tetragonal SrLa5Zn4 (P4/mmm) by DFT (r2SCAN) -> Drude plasma energy ħΩ_p 2.64 eV, rms band velocity at the Fermi level 3.31 ×10⁵ m/s, ρ0 × λ 28.4 ×10⁻¹⁶ Ω m², min. plasma freq. 0.70 eV, largest principal plasma frequency 3.20 eV, product of bulk resistivity and mean free path (ρ0λ) along the optimal axis 19.6 ×10⁻¹⁶ Ω m²
HgCd2SeS2 (Cmc21) by r2SCAN and r2SCAN+rVV10 -> largest electro-optic tensor element rij 8.24 pm/V, (n³r)_max 149 pm/V, largest electro-optic n³r normalised to the permittivity along the field 11.2 pm/V
orthorhombic Sr2Rh3 (Cmce) by DFT (r2SCAN) -> E_f -0.26 eV atom⁻¹
monoclinic PdGeS3 (C2/m) by r2SCAN+rVV10 and r2SCAN -> electron–LO-phonon coupling constant αe 0.231, e⁻ polaron binding energy 9.3 meV, polaron mass for electrons 0.51 m0, hole Fröhlich coupling constant 0.313, binding energy of the hole polaron 13 meV, m* (hole polaron) 1.0 m0